First-principles data

We ran DFT (r2SCAN) on HgZnO2 (R-3m) and found that its net magnetization is 0.00 μB/atom.
When La5FeAu2 (#55) is calculated with DFT (r2SCAN), the absolute value of the spin moment μS at the Fe site (SOC included) is 0.85 μ_B.
We ran DFT (r2SCAN) on the strontium bismuth tantalate (101) surface (#139) (a half layer of O termination above Sr, from the bulk band edges) and found that its surface IP is 4.92 eV.
We ran DFT (r2SCAN) on Ni6RhZn (#123) and found that its imaginary part of the interband dielectric function at 0.5 eV is 61, its imaginary part of the interband dielectric function at 0.75 eV is 69, its imaginary part of the interband dielectric function at 1 eV is 66, its imaginary part of the interband dielectric function at 1.25 eV is 43, its imaginary part of the interband dielectric function at 1.5 eV is 32 and its imaginary part of the interband dielectric function at 2 eV is 24.
When WNi2Ir (#59) is calculated with DFT (r2SCAN), the mean W Bader volume is 12.9 Å^3, the mean Ni Bader volume is 10.5 Å^3 and the mean Ir Bader volume is 16.6 Å^3.
When YScAl2 (P4/mmm) is calculated with DFT (r2SCAN), the plasma frequency is 3.65 eV, the square root of the mean-square Fermi velocity is 5.53 ×10⁵ m/s, the electrical resistivity times electron MFP is 21.1 ×10⁻¹⁶ Ω m², the minimum plasma frequency is 3.63 eV, the maximum plasma energy ħω_p is 3.68 eV and the ρ0λ along the best axis is 19.8 ×10⁻¹⁶ Ω m².
We ran DFT (r2SCAN) on CaAg/ZnO(000-1) and found that its interfacial energy γ is -1.93 J m⁻².
We ran r2SCAN+rVV10 on Hg3ReF6 (C2/m) and found that its mercury 5d occupation number per atom is 10, its occupied Hg 5d band centre relative to EF is -7.05 eV, its rhenium 5d occupation number per atom is 4.0, its occupied Re 5d band centre relative to EF is -5.31 eV, its fluorine 2p occupation number per atom is 5.5 and its occupied F 2p band centre relative to EF is -5.54 eV.
We ran DFT (r2SCAN) on NbPt (#51) (uniaxial ε_[001] = +1.6%, ε⊥ = 0) and found that its average nearest-neighbor distance is 2.789 Å, its minimum first-shell coordination distance d_min of Pt is 2.789 Å and its distance from Pt to its farthest first-shell neighbor is 2.937 Å.
We ran AM05 on CoRu2Sb (#123) (remark: not the ground state) and found that its net magnetization is 0.46 μB/atom.
When LaMg3InAs4 (#156) is calculated with r2SCAN+rVV10, the volume per atom is 25.9 Å3/atom.
We ran r2SCAN+rVV10 on the LiBa2GaS4 (001) surface (#11) (Ba termination above S, from the bulk band edges) and found that its E_vac − E_CBM is 1.78 eV.
We ran DFT (r2SCAN) on W2RhIr5 (#38) and found that its total DOS at the Fermi energy calculated with SOC is 0.54 per eV per atom and its E_coh (SOC) is 6.90 eV per atom.
When the Al interstitial (Al_i) in anatase titanium dioxide is calculated with DD-RSH-CAM, the (3+/2+) CTL above the VBM is 4.12 eV.
We ran DFT (r2SCAN) on PtGaAl4 (I41/amd) and found that its optical absorption per unit volume of a small spherical particle in water between 400 and 700 nm is 7.8 μm²/μm³ and its optical absorption per unit volume of a small spherical particle in water between 700 and 1350 nm is 9.7 μm²/μm³.
When zirconium digermanide (#70) is calculated with DFT (r2SCAN), the formation energy is -0.54 eV per atom.
We ran r2SCAN+rVV10 on a film of B2 YbIn(111) on hexagonal Nb2AlC(0001) and found that its ideal work of separation (W_sep) is 3.13 J m⁻², its shortest nearest-neighbour distance across the interface is 2.94 Å and its contact potential difference (CPD) is -0.61 eV.
We ran r2SCAN+rVV10 with HSE06 band edges on Se at the I position (Se_I) in scandium iodide (#148) and found that its emission FWHM at room temperature for electron capture in charge state 0 is 0.40 eV.
When a Zr vacancy (V_Zr) in Zr3GeO8 (#121) (crystallographic site 4d, (x, y, z) = (0, 0.5, 0.25)) is calculated with hybrid DFT (HSE06), the (4+/3+) CTL above the VBM is 0.26 eV, the (4+/3+) CTL below the CBM is 5.46 eV, the (3+/2+) CTL above the VBM is 0.96 eV, the (3+/2+) CTL below the CBM is 4.76 eV, the (2+/+) CTL above the VBM is 1.00 eV and the (2+/+) CTL below the CBM is 4.73 eV.
When Sc2InN (R-3m) is calculated with DFT (r2SCAN), the mean Bader effective charge QB of Sc is 1.59 e, the mean Bader effective charge QB of In is -1.16 e and the mean Bader effective charge QB of N is -2.02 e.
When holes in Sr6CdSn(BO3)6 (#148) is calculated with HSE06 + spin-orbit coupling (remark: The holes are so heavy that they may hop rather than move in bands, which the calculation assumes), the 600 K Seebeck coefficient when doped to 1e+18 carriers per cubic centimeter is 820 μV/K, the 600 K Seebeck coefficient when doped to 1e+19 carriers per cubic centimeter is 621 μV/K, the 600 K Seebeck coefficient when doped to 1e+20 carriers per cubic centimeter is 423 μV/K and the 600 K Seebeck coefficient when doped to 1e+21 carriers per cubic centimeter is 222 μV/K.
We ran PET-MAD-S 1.6 (machine-learned potential) on ScNi2 (Fd-3m) (at 5 GPa) (remark: without LO-TO splitting) and found that its top zone-centre optical mode is 355 cm⁻¹.
When monolayer MoxW1−xSe2 (x = 0.5) stacked on monolayer WSeS is calculated with r2SCAN+rVV10, the binding energy between the layers is 17.5 meV Å⁻², the interfacial distance is 3.47 Å and the interfacial dipole is -0.0279 eV.
We ran r2SCAN+rVV10 with HSE06 band edges on cubic InP(100) with a cubic BaO(100) overlayer and found that its valence band offset Ev(film) − Ev(substrate) is -1.05 eV and its conduction band offset Ec(film) − Ec(substrate) is 0.795 eV.
We ran r2SCAN+rVV10 on the rhombohedral antimony telluride (01-18) surface (#166) (Te termination above Sb) and found that its mean in-plane tensile surface stress is 0.1 N/m.
We ran r2SCAN+rVV10 on glassy 31.5Al2O3-29.8La2O3-38.7MgO (mol%) (remark: a learned potential made the glass) and found that its mass density (ρ) is 4.58 g cm⁻³.
When NiRh18Zn10B8 (#127) is calculated with DFT (r2SCAN), the nickel 3d occupation number per atom is 8.6, the occupied Ni 3d band centre relative to EF is -2.10 eV, the rhodium 4d occupation number per atom is 8.4, the occupied Rh 4d band centre relative to EF is -2.97 eV, the zinc 3d occupation number per atom is 10 and the occupied Zn 3d band centre relative to EF is -7.25 eV.
When Ca3Rh8B6 (#69) is calculated with r2SCAN + spin-orbit coupling (remark: The undoped crystal's own electrons and holes change the coefficient by 10 μV/K or more up to 10²¹ per cm³ at 300 K, up to 10²¹ at 600 K and up to 10²¹ at 900 K, and the second set's often at heavier doping and lower temperature too. Those values, of which some even have their sign reversed, hang on the overlap, and on giving electrons and holes the same relaxation time. r2SCAN can close a real gap), the Seebeck coefficient at zero doping and 300 K with 1/τ(E) ∝ DOS(E) is -11 μV/K, the Seebeck coefficient at zero doping and 600 K with 1/τ(E) ∝ DOS(E) is -19 μV/K and the Seebeck coefficient at zero doping and 900 K with 1/τ(E) ∝ DOS(E) is -21 μV/K.
When a film of monoclinic Ga2O3(100) on hexagonal InN(11-20) is calculated with r2SCAN+rVV10, the ideal work of separation (W_sep) is 0.89 J m⁻², the shortest nearest-neighbour distance across the interface is 2.05 Å and the interfacial dipole is 0.33 eV.
When LaPd3Ge (Imma) is calculated with DFT (r2SCAN), the formation energy is -0.77 eV per atom.
We ran DFT (r2SCAN) on titanium niobium oxide (#1) and found that its volume per atom is 13.3 Å3/atom.
We ran DFT (r2SCAN) on VMoRh (#129) and found that its interband ε2 averaged over 800–2500 nm is 58.